Simulation summary

crystal  space group  method  result
Y₃VO₆  Ia3̄  r2SCAN+U  unit cell volume (Z = 8) 1099 Å³
Al₆PAs₅  P3m1  SevenNet-l3i5 (machine-learned potential)  unit cell volume 276.2 Å³; number of atoms in the cell 12
Pb₂ZrTiO₆  Pmm2  MACE-MPA-0+D3(BJ) (machine-learned potential)  unit cell volume 140.3 Å³; number of atoms in the cell 10; volume per atom 14.03 Å³
Rb₄CdSb₂  R3̄m  r2SCAN+rVV10  cell volume (hexagonal axes, 21 atoms) 1023 Å³; volume per atom 48.70 Å³